Computed values

Crystal, Symmetry, Case, Method, Result
CuSeO₄·H₂O, P-1, -, r2SCAN, "n-type DOS effective mass 23 mₑ; Nc at 300 K 2.7e+21 cm^-3; CB1–CB2 separation within the CBM spin channel 0.03 eV; mh 9.5 mₑ; m*_DOS,h 7.3 mₑ; effective valence band density of states (300 K) 5e+20 cm^-3"
Ba₂GaSnAs(010) surface, P2₁/m, 9.2 Å film, HSE06, surface ionization potential (IP) 3.32 eV
BiMgO3, R-3, -, r2SCAN, εs 21.8
Ti₆C₃O₂, C2/m, -, r2SCAN, average bond length from O to its 6 closest atoms 2.165 Å